the PbBi₂Te₄/zirconium nitride chloride vdW heterojunction was studied in HSE06 with r²SCAN's spin-orbit shift, where its calculated lower sheet's gap equals 2.88 eV.

the HfSeS/PtSTe vdW heterojunction was studied in HSE06 with r²SCAN's spin-orbit shift, where its calculated lower sheet's gap equals 1.23 eV and its calculated upper sheet's gap equals 1.41 eV.

the bismuth triiodide/antimony telluride vdW heterojunction was studied in HSE06 with r²SCAN's spin-orbit shift, where its calculated lower sheet's gap equals 0.718 eV and its calculated upper sheet's gap equals 2.16 eV.

the tellurium dioxide/tungsten disulfide vdW heterojunction was studied in HSE06 with r²SCAN's spin-orbit shift, where its calculated lower sheet's gap equals 2.044 eV and its calculated upper sheet's gap equals 3.665 eV.

the titanium nitride bromide/cadmium iodide vdW heterojunction was studied in HSE06 with r²SCAN's spin-orbit shift, where its calculated lower sheet's gap equals 3.116 eV and its calculated upper sheet's gap equals 1.597 eV.

Within HSE06 with r²SCAN's spin-orbit shift, the SnSb₂Te₄/hafnium nitride bromide vdW heterojunction is found to have a calculated lower sheet's gap of 2.97 eV and a calculated upper sheet's gap of 0.585 eV.

the platinum dioxide/mercuric iodide vdW heterojunction was studied in HSE06 with r²SCAN's spin-orbit shift, where its calculated lower sheet's gap equals 2.56 eV and its calculated upper sheet's gap equals 3.43 eV.

the SrFI/In2Se3-tet vdW heterojunction was studied in HSE06 with r²SCAN's spin-orbit shift, where its calculated lower sheet's gap equals 1.50 eV and its calculated upper sheet's gap equals 5.42 eV.